According to r2SCAN, MgScZr2N4 (P4/mmm) (spin-orbit: if heavy) has a ρ_ph(300 K) along the best-conducting direction (r2SCAN, SOC-corrected where applicable) of 14.33 μΩ·cm, a resistivity anisotropy ρ_max/ρ_min (r2SCAN, with any spin-orbit correction) of 1.14, a phonon-limited resistivity at 77 K from the Ziman formula (r2SCAN, including any spin-orbit correction) of 0.85 μΩ·cm, a temperature coefficient of resistivity (TCR) due to electron-phonon scattering at 300 K of 0.491 % per K, an electron transport relaxation time τ_tr at 300 K (Drude model, r2SCAN, incl. any SOC correction) of 12.6 fs and a plasma energy ħω_p calculated with r2SCAN, including any SOC shift of 4.99 eV.